First-principles data

[PBEsol+DMFT] FeCoSn4 in I422, (100) surface, 6.3 Å film: Sommerfeld constant = 32.610 mJ/(mol K²)